Simulation summary

| Compound | Symmetry | Method | Result |
|---|---|---|---|
| pyrite platinum pernitride | - | PET-MAD-S 1.6 (machine-learned potential) | volume of the unit cell (12 atoms) 112.4 Å³; volume per atom 9.364 Å³ |
| La3IrGe3 | C2/m | r²SCAN | volume of the unit cell 693.3 Å³; number of formula units Z 4; volume per atom 24.76 Å³ |
| ordered NaTa0.5Nb0.5O3 | #146 | SevenNet-0 (machine-learned potential) | volume of the conventional unit cell (hexagonal axes) 371.7 Å³; number of atoms in the cell 30 |
| scandium bismuth selenide (Sc3Bi2Se) | #71 | AM05 | unit cell volume (12 atoms) 292.0 Å³ |
| RbGaO2 | I-42d | r²SCAN | unit cell volume (16 atoms) 259.7 Å³; volume per atom 16.23 Å³ |
| 6H-Ba4Ta2O9 | #176 | r²SCAN | volume of the conventional unit cell 531.6 Å³; number of formula units Z 2 |
| intermetallic PtAg | #59 | r²SCAN | unit-cell volume 64.95 Å³; number of atoms in the cell 4 |
| SrGe4Se2S3 | #71 | vdW-DF2 | unit cell volume 511.1 Å³; number of formula units Z 2 |
| intermetallic TaW | #221 | EAM (force field) | unit-cell volume (Z = 1) 33.55 Å³ |
| calcium chromium chloride (CaCrCl5) | #15 | PET-OMat-S (machine-learned potential) | volume of the unit cell (28 atoms) 720.0 Å³ |
| AlCrO2(OH)2 | #26 | GGA-PBE | conventional cell volume (Z = 2) 126.7 Å³; volume per atom 7.920 Å³ |
| calcium hafnium boride (CaHf3B8) | #191 | r²SCAN | unit-cell volume 124.0 Å³; number of atoms in the cell 12 |
| tin cadmium selenide (Sn5CdSe6) | #12 | MACE-MPA-0 (machine-learned potential) | unit-cell volume 648.0 Å³; number of formula units Z 2 |
| intermetallic GdCuAl3 | #107 | GGA-PBEsol | unit cell volume (Z = 2) 180.2 Å³; volume per atom 18.02 Å³ |
| ordered CaAs1.75P0.25 | #8 | optB88-vdW | unit cell volume 555.7 Å³; number of atoms in the cell 24; volume per atom 23.15 Å³ |
| Cs2CdPbO4 | P-1 | MACE-MPA-0 (machine-learned potential) | volume of the conventional unit cell 449.1 Å³; number of atoms in the cell 24 |